First-principles data

NiCu2In4 (R-3m) was studied in SevenNet-0 (machine-learned potential), where its unit cell volume (hexagonal axes) equals 414.0 Å³ and its number of formula units Z equals 3. Within r2SCAN meta-GGA, Ga2KS4Tl (C2/c, monoclinic) is found to have a unit cell volume (Z = 8) of 1607 Å³. AgAl6Cu3Sc2 (P-6m2, hexagonal) was studied in DFT (PBEsol), where its unit cell volume equals 192.4 Å³, its number of atoms in the cell equals 12 and its volume per atom equals 16.03 Å³. Within r²SCAN+U, Rb3MoF8 (Cmc21) is found to have a unit cell volume (Z = 4) of 826.1 Å³.